First-principles data

Mn<sub>2</sub>Fe<sub>5</sub>Zn (I4/mmm) / DFT (PBEsol) (remark: doubtful) / unit cell volume 173.3 Å³ / number of formula units Z 2
ordered PdIrGe<sub>0.5</sub>Si<sub>0.5</sub> (P-6m2) / PET-OMat-S (machine-learned potential) / unit-cell volume 86.84 Å³ / number of atoms in the cell 6
Al<sub>4</sub>Cr<sub>3</sub>C<sub>6</sub> (R-3m) / PET-OMat-S (machine-learned potential) / volume of the unit cell (hexagonal axes) 397.3 Å³ / number of formula units Z 3
B19 MoPt / RPBE / unit-cell volume 62.36 Å³ / number of formula units Z 2 / volume per atom 15.59 Å³
InGaSiSe<sub>2</sub> (P3m1) / r2SCAN+rVV10 / unit cell volume 255.0 Å³ / number of atoms in the cell 10
Gd<sub>2</sub>FeSbO<sub>7</sub> (Imma) / r2SCAN+U / unit cell volume 550.0 Å³ / number of atoms in the cell 44
Na<sub>2</sub>B<sub>3</sub>O (I4/mmm) / r2SCAN+rVV10 / volume of the unit cell 239.3 Å³ / number of formula units Z 4
ordered NiS<sub>0.5</sub>Se<sub>0.5</sub> (P-6m2) / DFT (PBEsol) / cell volume 55.07 Å³ / number of atoms in the cell 4
ScCuS<sub>2</sub> (R-3m) / DFT (PBEsol) / unit-cell volume (hexagonal axes) 253.6 Å³ / number of formula units Z 3
Pd<sub>5</sub>Si (P-62m) / PET-OMat-S (machine-learned potential) / volume of the conventional unit cell (Z = 1) 88.69 Å³
Ti<sub>2</sub>W<sub>2</sub>NiCu<sub>3</sub> (I4mm) / vdW-DF / volume of the unit cell 232.8 Å³ / number of formula units Z 2
BaCuIn3 (I4mm) / r2SCAN+rVV10 / cell volume 258.9 Å³ / number of atoms in the cell 10
Ti2V4MoWSi4 (Cm) / HSE06 hybrid DFT / cell volume 330.6 Å³ / number of formula units Z 2 / volume per atom 13.77 Å³
La<sub>2</sub>CoNiTe<sub>6</sub> (R-3) / DFT (PBE) / unit-cell volume (hexagonal axes) 790.8 Å³ / number of atoms in the cell 30
MgCoTe<sub>3</sub> (P2<sub>1</sub>) / r2SCAN+rVV10 / unit cell volume (40 atoms) 1071 Å³
Ba3NiO4F (I4/mcm) / PBE+U / cell volume V 620.3 Å³ / number of atoms in the cell 36 / volume per atom 17.23 Å³